Calculated properties

r²SCAN+SOC predicts that conduction electrons in Li2 O3 Te1 (C2/c) has a S at carrier concentration 1e+18 cm⁻³ and T = 600 K of -688 μV K⁻¹, a S at carrier concentration 1e+19 cm⁻³ and T = 600 K of -489 μV K⁻¹, a S at carrier concentration 1e+20 cm⁻³ and T = 600 K of -291 μV K⁻¹ and a S at carrier concentration 1e+21 cm⁻³ and T = 600 K of -95 μV K⁻¹.